Computed values

- C19H14N4OS [P-1]: r2SCAN+rVV10 mean electron mass 6.10 m_e
- YAgTe2 [P-421m], yttrium on the silver site (Y_Ag), defect formation energy minimized over growth conditions: r2SCAN+rVV10 with HSE06 band edges formation energy with Fermi level at valence band top (charge +2) 0.37 eV, formation energy with Fermi level at valence band top (charge +1) 1.37 eV, formation energy with Fermi level at valence band top (charge 0) 2.64 eV, formation energy with Fermi level at valence band top (charge -1) 4.37 eV
- CuNbSe2 [P63mc]: r2SCAN field gradient Vzz (Cu) -4.19 ×10²¹ V/m², field gradient's asymmetry (Cu) 0.00, quadrupole coupling size (Cu) 22.3 MHz, highest NQR line (Cu) 11.1 MHz, field gradient Vzz (Nb) -3.17 ×10²¹ V/m², field gradient's asymmetry (Nb) 0.00
- La3MgN [Cmmm]: r2SCAN+rVV10 elastic constant (C11) 86.4 GPa, elastic constant (C12) 26.4 GPa, elastic constant (C13) 30.6 GPa, elastic constant (C22) 88.9 GPa, elastic constant (C23) 33.5 GPa, elastic constant (C33) 101 GPa